Computed values

r²SCAN+rVV10 with HSE06 band edges gives a bilayer with Mo<sub>x</sub>W<sub>1−x</sub>Se<sub>2</sub> (x = 0.5) on top of WTe<sub>2</sub> (remark: this method failed a lab check: barrier for holes) a valence band offset E<sub>v</sub>(WTe<sub>2</sub>) − E<sub>v</sub>(Mo<sub>0.5</sub>W<sub>0.5</sub>Se<sub>2</sub>) of 0.699 eV.

r²SCAN+rVV10 with HSE06 band edges predicts that a bilayer with MoTeS on top of PdSe<sub>2</sub> (remark: this method failed a lab check: barrier for holes) has a valence band offset E<sub>v</sub>(PdSe<sub>2</sub>) − E<sub>v</sub>(MoTeS) of 0.200 eV.

r²SCAN+rVV10 with HSE06 band edges gives MoSe2 on PtTeSe (remark: this method failed a lab check: barrier for holes) a valence band offset E<sub>v</sub>(PtTeSe) − E<sub>v</sub>(MoSe<sub>2</sub>) of 0.0389 eV.

r²SCAN+rVV10 with HSE06 band edges gives WTeSe on MoS2 (remark: this method failed a lab check: barrier for holes) a valence band offset E<sub>v</sub>(MoS<sub>2</sub>) − E<sub>v</sub>(WTeSe) of -0.825 eV.